Computed values

crystal, symmetry, functional, ε(0), measured
SrTaAsO6, #149, r2SCAN, 13.5, -
MgNiGa4O8, #160, r²SCAN+U and HSE06, 10.0, -
K3NbSe4, Pnma, r²SCAN and r²SCAN+rVV10, 8.2, -
SrLa2ZrO6, R3, r2SCAN, 19.1, -
Na2SrO2, #164, PBEsol, 12.0, -
rhombohedral potassium niobium oxide, #160, PBEsol, 44.2, "KNbO3 (perovskite, Amm2): static permittivity 700 (298 K)"
Li2MgCl4, #65, r²SCAN+D3(BJ), 7.9, -
CsGd2Ag3Se5, Cmcm, r²SCAN+rVV10 and PBEsol, 14.7, -